[r2SCAN meta-GGA] ruthenium palladium iridium silicide (RuPd3Ir2Si3) [Amm2, no. 38]: unit cell volume = 253.5 Å³, number of atoms in the cell = 18
[DFT (PBEsol)] tantalum manganese gallium carbide (TaMnGaC) [P-6m2, no. 187]: cell volume V (8 atoms) = 99.56 Å³
[PET-OMat-S (machine-learned potential)] ZrMn2Al5 [I4/mmm]: cell volume (16 atoms) = 245.2 Å³
[Stillinger-Weber (force field)] Hg2SSe [Cm, no. 8]: cell volume V = 425.2 Å³, number of formula units Z = 4
[HSEsol] Mg7Cd8Zn16SnTe32 [P-42m, no. 111]: cell volume V (Z = 1) = 1981 Å³, volume per atom = 30.95 Å³
[rev-vdW-DF2] beta-germanium monotelluride: cell volume (8 atoms) = 214.3 Å³
[SG4] SrAlSi2 [P-3m1]: unit cell volume = 177.2 Å³, number of atoms in the cell = 8, volume per atom = 22.16 Å³
[r2SCAN meta-GGA] Mg2Cd15Al2Si6O32 [P-1, no. 2]: volume of the conventional unit cell = 734.2 Å³, number of formula units Z = 1
[MACE-MPA-0 (machine-learned potential)] Ge2Si2C [Cm, no. 8]: volume of the conventional unit cell = 334.5 Å³, number of atoms in the cell = 20, volume per atom = 16.73 Å³
[DFT (PBEsol)] B19 TiPt [Pmma, no. 51]: volume of the unit cell = 60.47 Å³, number of formula units Z = 2
[rev-vdW-DF2] Mo3SeCl7 [P3m1]: volume of the conventional unit cell (11 atoms) = 243.6 Å³
[PET-OMat-S (machine-learned potential)] PbSiGe2 [P-4m2, no. 115]: unit-cell volume = 108.6 Å³, number of atoms in the cell = 4, volume per atom = 27.15 Å³